Calculated properties

With HSE06+D3, we obtain for Ca2CdP2 (#36) a net magnetic moment of 0.00 μB per formula unit.